Computed values

compound & symmetry & case & theory & remark & result & experimental value \\
\hline
Hf$_{3}$P$_{2}$ & Pnma, #62 & - & r²SCAN & - & real part of the dielectric function at 633 nm 2.5; ε$_{2}$ at 633 nm 19 & - \\
Hf$_{4}$Pd$_{2}$AgAu$_{5}$ & I4mm, #107 & I4mm order with 10% unlike pairs & vdW-DF & doubtful: it includes the strain energy of another functional's geometry & total energy minus that of the I4mm configuration in which 40% of pairs are unlike 7.238 meV atom⁻¹ & - \\
YWN$_{2}$ & Pnma, #62 & - & r²SCAN & - & 44 component of the elastic stiffness tensor in Voigt notation 174 GPa; 55 component of the elastic stiffness tensor in Voigt notation 120 GPa; 66 component of the elastic stiffness tensor in Voigt notation 144 GPa & - \\
NaYO2 & P63/mmc & +1% uniaxial strain along [11-20] & PBEsol & - & ε(0) 15 & - \\
Pd$_{2}$ZnAl & P4/mmm, #123 & on the lattice of Pd2AuAl & PBEsol & - & ρ$_{ab}$ (phonon-limited, 300 K) 15.16 uOhm cm; ρ$_{c}$ (phonon-limited, 300 K) 8.729 uOhm cm; λ$_{e}$-ph 0.583; electron mean free path λ (300 K) 10.87 nm & - \\
MgSnF$_{6}$ & R$\bar{3}$, #148 & - & PBEsol & - & average volume per atom 14 Å³ per atom & - \\
CsKPdH$_{2}$ & I4mm, #107 & - & TPSS & - & electron band mass 0.41 m_e & - \\
Rb$_{3}$C$_{6}$F$_{2}$ & P$\bar{3}$m1, #164 & - & r²SCAN & - & average volume per atom 17 Å³ per atom & - \\
CoPdRh$_{2}$O$_{6}$ & Cmmm, #65 & - & HSE06 & - & computed band-gap energy 0.0 eV & - \\
CsPCl$_{6}$ & R$\bar{3}$m, #166 & - & r2SCAN+rVV10 & - & band gap pressure coefficient -89.9 meV/GPa; computed bandgap volume deformation potential α$_{V}$ 1.38 eV; computed slope of the minimum direct gap vs. ln(V/V$_{0}$) 2.33 eV; B 15.3 GPa & - \\
BaPtBi & P$\bar{6}$m2, #187 & neutral interstitial H atom ($\mathrm{H_{i}}$), 24-atom cell & HSE06 & - & electronic density of states near the Fermi level (within about 0.4 eV) 0.503 states/eV per atom & - \\
hexagonal HfB$_{2}$ & - & (11$\bar{2}$0) facet, 6.3 Å film & r²SCAN & - & surface energy 3.7 J/m2 & - \\
AgMgZn2Se4 & I-42m & at 300 K & r2SCAN+rVV10 & metallic, and in good metals electrons carry most of the heat; the lattice part leaves out scattering by electrons, so may be too high & lattice thermal conductivity along the a axis 2.0 W m⁻¹ K⁻¹; lattice thermal conductivity along [010] 2.0 W m⁻¹ K⁻¹; lattice thermal conductivity along the c axis 2.2 W m⁻¹ K⁻¹ & - \\
C$_{7}$H$_{8}$O$_{3}$S & P2$_{1}$2$_{1}$2$_{1}$, #19 & - & r2SCAN+rVV10 & - & energy spacing of the two uppermost valence bands 0.00 eV & - \\
TlLaTeSe & F$\bar{4}$3m, #216 & - & r2SCAN+rVV10 & with spin-orbit coupling & energy relative to competing phases 42 meV atom⁻¹ & - \\
Li$_{2}$Cu$_{2}$MgSi$_{4}$O$_{12}$ & P$\bar{1}$, #2 & - & r2SCAN+U & - & largest atomic magnetic moment 0.73 μB; spontaneous magnetization 0.00 T; min(E$_{non}$-FM) − E$_{FM}$ -3 meV per magnetic atom & - \\
BaSrB12 & Fm-3m & - & r²SCAN & - & electric field gradient (EFG) V$_{zz}$ at barium nuclei 0.00 ×10²¹ V/m²; electric field gradient (EFG) V$_{zz}$ at strontium nuclei 0.00 ×10²¹ V/m²; electric field gradient (EFG) V$_{zz}$ at boron nuclei -1.00 ×10²¹ V/m²; η of the EFG at B 0.03; B quadrupolar coupling constant C$_{Q}$ (absolute value) 0.982 MHz; maximum boron nuclear quadrupole resonance (NQR) frequency 0.491 MHz & - \\
RbSbS$_{2}$ & P$\bar{1}$, #2 & S vacancy ($\mathrm{V_{S}}$), site 2i at 0.33 0.98 0.37 & HSE06 & further charges may be stable & (+2/+1) charge transition level above the VBM 1.01 eV; (+2/+1) charge transition level below the CBM 1.68 eV; (+1/0) charge transition level above the VBM 1.07 eV; (+1/0) charge transition level below the CBM 1.63 eV & - \\
InF$_{3}$ & Pnma, #62 & - & HSE06 & - & computed minimum direct band gap 5.52 eV; computed E$_{g}$^SOC 5.53 eV & InF3 (R-3c): band gap 8.2 eV \\
V$_{2}$O$_{5}$ & Pnma, #62 & O vacancy ($\mathrm{Vac_{O}}$), site 4c at 0.29 0.25 0.88 & r2SCAN+rVV10 with HSE06 band edges & further charges may be stable & (+2/+1) charge transition level above the VBM 2.68 eV; (+2/+1) charge transition level below the CBM 0.88 eV & - \\
Dy$_{2}$Pt$_{7}$In$_{16}$ & Cmmm, #65 & - & r²SCAN & - & CIE L* 81; redness (a*) -1; CIELAB b* 1; chroma C* 2 & - \\
HgBi$_{2}$F$_{8}$ & C2/m, #12 & - & SevenNet-l3i5 (machine-learned potential) & - & lowest optical phonon frequency at Γ (imaginary shown as negative) 63.00 1/cm & - \\
BaMo2O5(SeO3)2 & Cmc21 & - & HSE06 & - & computed band-gap energy 3.9 eV & - \\
InAl2N3 & I-4m2 & at 20 GPa & r²SCAN & - & lowest optical phonon frequency at Γ (imaginary shown as negative) 156.5 1/cm; average lattice thermal conductivity at 300 K 122.7 W m⁻¹ K⁻¹; lattice contribution to the thermal conductivity normal to the c axis at 300 K 156.6 W m⁻¹ K⁻¹; mean κ$_{lat}$ of the monoisotopic crystal at T = 300 K 123.8 W m⁻¹ K⁻¹ & - \\
Y$_{6}$Ge$_{2}$PTe$_{3}$ & C2/m, #12 & - & r2SCAN+rVV10 & - & DOS at the Fermi level 0.20 per eV per atom & - \\
Ni7ZnP2 & I4/mmm & - & r²SCAN & - & C$_{abs}$/V of a small sphere in water (400–700 nm) 18 μm²/μm³; C$_{abs}$/V of a small sphere in water (700–1350 nm) 4.6 μm²/μm³ & - \\
Ag$_{2}$CrO$_{2}$(PO$_{4}$) & C2/m, #12 & (201) facet, top layer Ag$_{2}$O, then 3 O, from the bulk band edges & r²SCAN & - & surface electron affinity (EA) 5.5 eV & - \\
Ba$_{2}$CeRuO$_{6}$ & Fm$\bar{3}$m, #225 & - & r²SCAN & - & convex hull distance ΔE$_{hull}$ 0.0 meV atom⁻¹; E$_{coh}$ 5.89 eV per atom; crystal density 6.78 g/cm3 & - \\
MgAg$_{2}$In$_{2}$ & P$\bar{3}$m1, #164 & - & r²SCAN & - & DOS at the Fermi level 0.20 per eV per atom & - \\
CsSn$_{2}$VBr$_{8}$ & P$\bar{1}$, #2 & - & r2SCAN+U+rVV10 & - & mean Cs Bader volume 38.1 Å3; mean Sn Bader volume 24.9 Å3; mean V Bader volume 10.3 Å3; mean Br Bader volume 37.3 Å3 & - \\
cubic zinc aluminate (111)/trigonal MgAl$_{2}$C$_{2}$(0001) & - & - & r2SCAN+rVV10 & - & shortest interatomic distance across the interface 1.90 Å & - \\
Zr$_{2}$Ir$_{4}$Zn$_{3}$ & C2/m, #12 & - & r²SCAN & - & minimum Zn–Zn interatomic distance 2.49 Å; minimum Ir–Ir interatomic distance 2.63 Å; NN Ir–Zn separation 2.69 Å; NN Zr–Ir separation 2.71 Å & - \\